{"formula": "P63/mmc RhTe (10-10)/Pmc21 InGaN2 (100) [wurtzite (11-20)] junction", "xc": "r2SCAN+rVV10", "shortest distance across [Å]": 2.34, "interface dipole [eV]": 0.21}
{"formula": "lanthanum silver selenide LaAg3Se3", "sg": "R-3, No. 148", "xc": "r2SCAN+rVV10", "field gradient Vzz (Se) [×10²¹ V/m²]": 5.24, "field gradient's asymmetry (Se)": 0.55}
{"formula": "terbium iridium silicide TbIr2Si2", "sg": "I4/mmm, No. 139", "case": "Ir-193 Mossbauer data", "xc": "r²SCAN", "isomer shift against Ir metal (Ir) [mm/s]": -0.08}
{"formula": "ZnAlSbS", "sg": "R3m", "xc": "TASK", "computed excess of the least direct gap over the band gap in TASK [eV]": 0.00}
{"formula": "double perovskite Ba2YSbO6", "case": "V_{Y} center", "xc": "r2SCAN with HSE06 band edges", "unpaired electrons (charge +3)": 0.00, "unpaired electrons (charge +2)": 1, "unpaired electrons (charge +1)": 2, "unpaired electrons (charge -2)": 1, "unpaired electrons (charge -3)": 0.00}
{"formula": "cesium bromide CsBr3", "sg": "R-3m, No. 166", "xc": "PBEsol", "computed smallest direct gap [eV]": 2.256}
{"formula": "zinc zirconium fluoride ZnZr2F11", "sg": "C2/c, No. 15", "xc": "r²SCAN", "energy above hull [meV/atom]": 80, "cohesive energy [eV/atom]": 4.98, "density [g/cm³]": 3.99}
{"formula": "K2Ca6Si4O15", "sg": "P2/c, No. 13", "xc": "r²SCAN", "mean Bader charge (K) [e]": 0.83, "mean Bader charge (Ca) [e]": 1.61, "mean Bader charge (Si) [e]": 3.30, "mean Bader charge (O) [e]": -1.63}
{"formula": "Li2Fe(CO3)2", "sg": "P21/c, No. 14", "xc": "r2SCAN+U", "energy above hull [meV/atom]": 53, "density [g/cm³]": 2.22}
{"formula": "intermetallic Sc2NiPt3Ga2", "sg": "P3m1, No. 156", "xc": "r²SCAN", "interband ε2 (0.5 eV)": 80, "interband ε2 (0.75 eV)": 45, "interband ε2 (1 eV)": 25, "interband ε2 (1.25 eV)": 19, "interband ε2 (1.5 eV)": 19, "interband ε2 (2 eV)": 15}
{"formula": "Ba2Cu2ZnO2Se2", "sg": "I4/mmm, No. 139", "xc": "HSE06", "energy of formation [eV/atom]": -1.54}
{"formula": "Sr3YCr2O8", "sg": "P1", "xc": "r2SCAN+U", "remark": "without LO-TO splitting", "top optical phonon [cm-1]": 734}